formula & space group & case & method & result \\
\hline
tetragonal lead tungstate & - & - & LAK & C33 101 GPa; C44 26.5 GPa; C66 40.2 GPa \\
CuMg2GaS4 & I-4 & - & r2SCAN meta-GGA & ρ_calc 3.13 g/cc; ΔE vs. competing phases 34 meV per atom; cohesive energy 3.91 eV per atom \\
AgAuZnGa & F-43m & - & r2SCAN meta-GGA & unscreened intraband plasma energy 7.66 eV; lowest plasmon energy ħω_pl 11.62 eV; plasmonic quality factor −ε1/ε2 at 633 nm 0.67; solar absorptance of an opaque sample 25 %; light transmittance τv of a 10 nm layer 16 %; average imaginary part of the interband relative permittivity (800–2500 nm) 37 \\
Rb2LiNp3S8 & P1 & - & r²SCAN+rVV10 & NV (300 K) 1.8e+20 cm^-3; separation of the two highest valence bands in the VBM spin channel 0.02 eV; energy distance to the opposite-spin VBM 0.73 eV \\
CaMg15 & P-6m2 & - & r2SCAN meta-GGA & absorptive part of the interband relative permittivity at 3 eV 2.9; absorptive part of the interband relative permittivity at 5 eV 0.78 \\
MnV(PO4)2F2 & P-1 & at 600 kelvin & r²SCAN+U & κ-weighted median phonon group velocity for transport along the least conductive direction 1.9 km s⁻¹; median lifetime of phonons carrying heat along the worst-conducting direction 2.4 ps \\
SnF4 & P21/c & - & r²SCAN+rVV10 shifted to the HSE06 gap & zero-frequency electronic refractive index 1.50; high-frequency relative permittivity 2.25; n(589 nm) 1.51; long-wavelength Δn 0.046; refractive-index anisotropy at 589 nm 0.049; reciprocal dispersive power 68 \\
Ce3GeO8 & I-42m & - & r2SCAN meta-GGA & E_hull 54 meV per atom; cohesive energy 6.40 eV per atom; ρ_calc 6.58 g/cc \\
MgBe5S2Te4 & P3m1 & +1.5% axial strain in the [0001] direction & TPSSh & calculated bandgap energy 1.29 eV \\
Ni6GeSb & Pmm2 & - & r2SCAN meta-GGA & electron occupation of the 3d subshell per nickel atom 8.9; centroid of the occupied Ni 3d PDOS (EF = 0) -1.96 eV; electron occupation of the 4s subshell per germanium atom 1.5; centroid of the occupied Ge 4s PDOS (EF = 0) -10.03 eV; electron occupation of the 4p subshell per germanium atom 3.2; centroid of the occupied Ge 4p PDOS (EF = 0) -4.73 eV \\
C16H19NO3S & P1 & - & r²SCAN+rVV10 & E_hull 169 meV per atom; cohesive energy 4.80 eV per atom; ρ_calc 1.41 g/cc \\
SrAg2NpBr8 & P-1 & - & HSE06 hybrid DFT & calculated smallest valence-to-conduction band separation at the same k-point 2.08 eV \\